DFT results

crystal & space group & method & remark & result \\
\hline
orthorhombic Ca4PdAg3 & Pmm2 & r²SCAN & - & 11 component of the elastic stiffness tensor in Voigt notation 52.3 GPa; 12 component of the elastic stiffness tensor in Voigt notation 35.4 GPa; 13 component of the elastic stiffness tensor in Voigt notation 26.5 GPa; 22 component of the elastic stiffness tensor in Voigt notation 66.3 GPa; 23 component of the elastic stiffness tensor in Voigt notation 34.8 GPa; 33 component of the elastic stiffness tensor in Voigt notation 69.9 GPa \\
triclinic Pb2CoTeO6 & P-1 & r²SCAN+U & - & 11 component of the elastic stiffness tensor in Voigt notation 222 GPa; 12 component of the elastic stiffness tensor in Voigt notation 105 GPa; 13 component of the elastic stiffness tensor in Voigt notation 96.2 GPa; 22 component of the elastic stiffness tensor in Voigt notation 208 GPa; 23 component of the elastic stiffness tensor in Voigt notation 100 GPa; 33 component of the elastic stiffness tensor in Voigt notation 213 GPa \\
tetragonal Y2Pt4Ga3Ge & P-4m2 & r²SCAN & - & 11 component of the elastic stiffness tensor in Voigt notation 193 GPa; 12 component of the elastic stiffness tensor in Voigt notation 109 GPa; 13 component of the elastic stiffness tensor in Voigt notation 132 GPa; 33 component of the elastic stiffness tensor in Voigt notation 200 GPa; 44 component of the elastic stiffness tensor in Voigt notation 53.3 GPa; 66 component of the elastic stiffness tensor in Voigt notation 48.5 GPa \\
rhombohedral BaCa3Al8 & R3m & r²SCAN & - & 11 component of the elastic stiffness tensor in Voigt notation 107 GPa; 12 component of the elastic stiffness tensor in Voigt notation 29.6 GPa; 13 component of the elastic stiffness tensor in Voigt notation 27.9 GPa; 33 component of the elastic stiffness tensor in Voigt notation 105 GPa; 44 component of the elastic stiffness tensor in Voigt notation 36.4 GPa; 14 component of the elastic stiffness tensor in Voigt notation -2.2 GPa \\
hexagonal SrPdAl9 & P63/mmc & r²SCAN & - & 11 component of the elastic stiffness tensor in Voigt notation 108 GPa; 12 component of the elastic stiffness tensor in Voigt notation 58.0 GPa; 13 component of the elastic stiffness tensor in Voigt notation 50.9 GPa; 33 component of the elastic stiffness tensor in Voigt notation 178 GPa; 44 component of the elastic stiffness tensor in Voigt notation 42.4 GPa \\
Y2Co2Ge2C & C2/m & r²SCAN & - & 46 component of the elastic stiffness tensor in Voigt notation 6.5 GPa \\
monoclinic Sr2Pd6Bi & C2/m & r²SCAN & - & 44 component of the elastic stiffness tensor in Voigt notation 20.8 GPa; 55 component of the elastic stiffness tensor in Voigt notation 38.0 GPa; 66 component of the elastic stiffness tensor in Voigt notation 27.5 GPa; 15 component of the elastic stiffness tensor in Voigt notation 3.4 GPa; 25 component of the elastic stiffness tensor in Voigt notation -6.6 GPa; 35 component of the elastic stiffness tensor in Voigt notation 5.8 GPa \\
SrFeN2 & P-1 & r²SCAN & - & 11 component of the elastic stiffness tensor in Voigt notation 136 GPa; 12 component of the elastic stiffness tensor in Voigt notation 47.8 GPa; 13 component of the elastic stiffness tensor in Voigt notation 55.3 GPa; 22 component of the elastic stiffness tensor in Voigt notation 138 GPa; 23 component of the elastic stiffness tensor in Voigt notation 77.2 GPa; 33 component of the elastic stiffness tensor in Voigt notation 189 GPa \\
tetragonal Sc3Rh2Cu & P4/mmm & r²SCAN & - & 11 component of the elastic stiffness tensor in Voigt notation 209 GPa; 12 component of the elastic stiffness tensor in Voigt notation 85.5 GPa; 13 component of the elastic stiffness tensor in Voigt notation 93.7 GPa; 33 component of the elastic stiffness tensor in Voigt notation 182 GPa; 44 component of the elastic stiffness tensor in Voigt notation 54.0 GPa; 66 component of the elastic stiffness tensor in Voigt notation 50.6 GPa \\
rhombohedral Ta2CrMn3 & R-3m & r²SCAN & - & 11 component of the elastic stiffness tensor in Voigt notation 343 GPa; 12 component of the elastic stiffness tensor in Voigt notation 66.6 GPa; 13 component of the elastic stiffness tensor in Voigt notation 81.3 GPa; 33 component of the elastic stiffness tensor in Voigt notation 317 GPa; 44 component of the elastic stiffness tensor in Voigt notation 105 GPa; 14 component of the elastic stiffness tensor in Voigt notation 6.2 GPa \\
Ca2PdPt3 & R-3m & r²SCAN & - & 11 component of the elastic stiffness tensor in Voigt notation 234 GPa; 12 component of the elastic stiffness tensor in Voigt notation 102 GPa; 13 component of the elastic stiffness tensor in Voigt notation 87.0 GPa; 33 component of the elastic stiffness tensor in Voigt notation 217 GPa; 44 component of the elastic stiffness tensor in Voigt notation 50.1 GPa; 14 component of the elastic stiffness tensor in Voigt notation 11.3 GPa \\
Mn2Al3 & P-1 & r²SCAN & - & 45 component of the elastic stiffness tensor in Voigt notation 22.8 GPa; 46 component of the elastic stiffness tensor in Voigt notation -2.8 GPa; 56 component of the elastic stiffness tensor in Voigt notation 2.8 GPa \\
monoclinic K3VO(CO3)(O2)2 & Cm & r²SCAN & - & 46 component of the elastic stiffness tensor in Voigt notation -0.4 GPa \\
triclinic Cr(C3H6O)2(SCN)2 & P-1 & r²SCAN+rVV10 & - & 24 component of the elastic stiffness tensor in Voigt notation -3.7 GPa; 25 component of the elastic stiffness tensor in Voigt notation -0.5 GPa; 26 component of the elastic stiffness tensor in Voigt notation 0.2 GPa; 34 component of the elastic stiffness tensor in Voigt notation -3.5 GPa; 35 component of the elastic stiffness tensor in Voigt notation 1.6 GPa; 36 component of the elastic stiffness tensor in Voigt notation -0.3 GPa \\
monoclinic Ca3Au2Zn4 & C2/m & r²SCAN & - & 46 component of the elastic stiffness tensor in Voigt notation 3.7 GPa \\
tetragonal ZrNi15Sn4 & P4/mmm & r²SCAN & - & 11 component of the elastic stiffness tensor in Voigt notation 266 GPa; 12 component of the elastic stiffness tensor in Voigt notation 149 GPa; 13 component of the elastic stiffness tensor in Voigt notation 146 GPa; 33 component of the elastic stiffness tensor in Voigt notation 267 GPa; 44 component of the elastic stiffness tensor in Voigt notation 111 GPa; 66 component of the elastic stiffness tensor in Voigt notation 106 GPa \\
hexagonal Y2CuGeBi & P63/mmc & r²SCAN & - & 11 component of the elastic stiffness tensor in Voigt notation 145 GPa; 12 component of the elastic stiffness tensor in Voigt notation 48.9 GPa; 13 component of the elastic stiffness tensor in Voigt notation 51.5 GPa; 33 component of the elastic stiffness tensor in Voigt notation 112 GPa; 44 component of the elastic stiffness tensor in Voigt notation 55.7 GPa \\
monoclinic Fe2SeS3 & Pm & r²SCAN & - & 11 component of the elastic stiffness tensor in Voigt notation 294 GPa; 12 component of the elastic stiffness tensor in Voigt notation 95.2 GPa; 13 component of the elastic stiffness tensor in Voigt notation 38.2 GPa; 22 component of the elastic stiffness tensor in Voigt notation 291 GPa; 23 component of the elastic stiffness tensor in Voigt notation 39.9 GPa; 33 component of the elastic stiffness tensor in Voigt notation 379 GPa \\
monoclinic CrGe2F6 & C2/c & r²SCAN+U+rVV10 & elastically unstable & 46 component of the elastic stiffness tensor in Voigt notation -4.0 GPa \\
cubic Tl2Mn2O7 & Fd-3m & r²SCAN+U & - & 11 component of the elastic stiffness tensor in Voigt notation 327 GPa; 12 component of the elastic stiffness tensor in Voigt notation 131 GPa; 44 component of the elastic stiffness tensor in Voigt notation 84.1 GPa \\
V3Mo2Cr2 & C2/m & r²SCAN & - & 46 component of the elastic stiffness tensor in Voigt notation -5.2 GPa \\
tetragonal Ca4AuBiO & I4mm & r²SCAN+rVV10 & - & 11 component of the elastic stiffness tensor in Voigt notation 95.4 GPa; 12 component of the elastic stiffness tensor in Voigt notation 31.0 GPa; 13 component of the elastic stiffness tensor in Voigt notation 32.4 GPa; 33 component of the elastic stiffness tensor in Voigt notation 62.7 GPa; 44 component of the elastic stiffness tensor in Voigt notation 15.6 GPa; 66 component of the elastic stiffness tensor in Voigt notation 36.5 GPa \\
hexagonal SrPd6Si4 & P-6m2 & r²SCAN & - & 11 component of the elastic stiffness tensor in Voigt notation 218 GPa; 12 component of the elastic stiffness tensor in Voigt notation 122 GPa; 13 component of the elastic stiffness tensor in Voigt notation 128 GPa; 33 component of the elastic stiffness tensor in Voigt notation 192 GPa; 44 component of the elastic stiffness tensor in Voigt notation 55.2 GPa \\
PdPtS4 & C2/m & r²SCAN+rVV10 & - & 46 component of the elastic stiffness tensor in Voigt notation -6.4 GPa \\
monoclinic FeSn2O2Cl2 & C2/m & r²SCAN+U+rVV10 & - & 46 component of the elastic stiffness tensor in Voigt notation -2.5 GPa \\
orthorhombic AuGeSi & Amm2 & r²SCAN & - & 44 component of the elastic stiffness tensor in Voigt notation 13.7 GPa; 55 component of the elastic stiffness tensor in Voigt notation 90.6 GPa; 66 component of the elastic stiffness tensor in Voigt notation 14.3 GPa \\
tetragonal Ni2Pt3Au & P4/mmm & r²SCAN & - & 11 component of the elastic stiffness tensor in Voigt notation 345 GPa; 12 component of the elastic stiffness tensor in Voigt notation 148 GPa; 13 component of the elastic stiffness tensor in Voigt notation 186 GPa; 33 component of the elastic stiffness tensor in Voigt notation 256 GPa; 44 component of the elastic stiffness tensor in Voigt notation 73.1 GPa; 66 component of the elastic stiffness tensor in Voigt notation 60.0 GPa \\
monoclinic AgGe3Te4 & Pm & r²SCAN+rVV10 & - & 55 component of the elastic stiffness tensor in Voigt notation 23.9 GPa; 66 component of the elastic stiffness tensor in Voigt notation 24.0 GPa; 25 component of the elastic stiffness tensor in Voigt notation 11.6 GPa; 35 component of the elastic stiffness tensor in Voigt notation 6.0 GPa \\
orthorhombic GdNiSi2 & Cmcm & r²SCAN & - & 11 component of the elastic stiffness tensor in Voigt notation 195 GPa; 12 component of the elastic stiffness tensor in Voigt notation 91.0 GPa; 13 component of the elastic stiffness tensor in Voigt notation 66.1 GPa; 22 component of the elastic stiffness tensor in Voigt notation 210 GPa; 23 component of the elastic stiffness tensor in Voigt notation 103 GPa; 33 component of the elastic stiffness tensor in Voigt notation 231 GPa \\
tetragonal NbAu4Zn3 & P4/mmm & r²SCAN & - & 11 component of the elastic stiffness tensor in Voigt notation 176 GPa; 12 component of the elastic stiffness tensor in Voigt notation 133 GPa; 13 component of the elastic stiffness tensor in Voigt notation 137 GPa; 33 component of the elastic stiffness tensor in Voigt notation 164 GPa; 44 component of the elastic stiffness tensor in Voigt notation 61.3 GPa; 66 component of the elastic stiffness tensor in Voigt notation 48.8 GPa \\
KNd(SO4)2 & P21/c & r²SCAN & - & 46 component of the elastic stiffness tensor in Voigt notation -3.5 GPa \\
triclinic C6H6BrCdNO3 & P-1 & r²SCAN+rVV10 & - & 45 component of the elastic stiffness tensor in Voigt notation -1.5 GPa; 46 component of the elastic stiffness tensor in Voigt notation 0.2 GPa; 56 component of the elastic stiffness tensor in Voigt notation -1.6 GPa \\